crystal & symmetry & system & functional & remark & (2-/-) level relative to the valence band maximum [eV] & (2-/-) level's depth below the conduction band minimum [eV] \\
\hline
ordered In$_{0.125}$Al$_{0.875}$N & Cm & N on the Al site ($\mathrm{N_{Al}}$), 4b position, fractional coordinates 0.34, 0.25, 0.18 & r2SCAN with HSE06 band edges & further charges may be stable & 4.00 & 0.53 \\